* BaAu2P4 (Fddd), Va_P: r2SCAN with HSE06 band edges transition level above valence band (+1/0) 0.30 eV, transition level below conduction band (+1/0) 0.38 eV, transition level above valence band (0/-1) 0.34 eV, transition level below conduction band (0/-1) 0.35 eV
* CrVO4-type InPO4, C_O, 8f (0, 0.25, 0.06): DD-RSH-CAM transition level above valence band (+2/+1) 3.04 eV, transition level below conduction band (+2/+1) 3.58 eV, transition level above valence band (-1/-2) 5.58 eV, transition level below conduction band (-1/-2) 1.04 eV